Computed values

IrNb₄Ti₅ (P4/mmm, tetragonal) by r2SCAN-L -> theoretical E_gap 0.00 eV
CaMg₃ (Fm3̄m, cubic) by HSE06 -> theoretical E_gap 0.00 eV
K4RaU3O12 (R-3m) by r2SCAN shifted to the HSE06 gap -> n(0) 1.91, ion-clamped dielectric constant 3.65, RI at 589 nm 1.96, birefringence in the long-wavelength limit 0.023, birefringence at a wavelength of 589 nm 0.024, Abbe value 26
In₃N₅Sc₂ (Imm2, orthorhombic) by MACE-MPA-0 (machine-learned potential) -> lowest optical-branch frequency at the BZ center (negative for an imaginary mode) 75.09 cm^-1
IrPZr (P31m, trigonal) by HLE17 -> electronic density of states near the Fermi level (within about 0.4 eV) 0.571 states/eV per atom
SrCo2(PO4)2 (P-1) by r2SCAN+U -> single-crystal elastic constant C11 171 GPa, single-crystal elastic constant C12 71.0 GPa, single-crystal elastic constant C13 69.6 GPa, single-crystal elastic constant C22 100 GPa, single-crystal elastic constant C23 64.3 GPa, single-crystal elastic constant C33 145 GPa
AsIrLa (I4₁md, tetragonal) by PBEsol (remark: without LO-TO splitting) -> highest Γ-point phonon frequency 247 cm^-1
Sb₂YbZn₂ (P3̄m1, trigonal), conduction electrons by r2SCAN + spin-orbit coupling (remark: The undoped crystal's own electrons and holes change the coefficient by 10 μV/K or more up to 10²⁰ per cm³ at 300 K, up to 10²¹ at 600 K and up to 10²¹ at 900 K, and the second set's often at heavier doping and lower temperature too. Those values hang on the overlap, and on giving electrons and holes the same relaxation time. r2SCAN can close a real gap) -> max. power factor/τ (T = 300 K) 15 ×10¹⁰ W/(m K² s), max. power factor/τ (T = 600 K) 42 ×10¹⁰ W/(m K² s), max. power factor/τ (T = 900 K) 70 ×10¹⁰ W/(m K² s)
C9H12BIO5 (P-1) by r2SCAN+rVV10 -> single-crystal elastic constant C24 1.6 GPa, single-crystal elastic constant C25 -4.4 GPa, single-crystal elastic constant C26 -7.2 GPa, single-crystal elastic constant C34 7.0 GPa, single-crystal elastic constant C35 -0.3 GPa, single-crystal elastic constant C36 -0.9 GPa
BaPt₂Zn₂ (I4/mmm, tetragonal), P = 3 GPa by HSE06 -> theoretical E_gap 0.00 eV
La4Bi2N (P21/m) by r2SCAN+rVV10 -> shortest La–N bond length 2.31 Å, shortest La–Bi bond length 3.25 Å
PbLu2F8 (C2/m) by r2SCAN shifted to the HSE06 gap + spin-orbit coupling -> principal refractive index at 589 nm (axis nearly normal to the ab plane) 1.69, RI at 589 nm (vibration direction 9° from a) 1.70, nb(589 nm) 1.72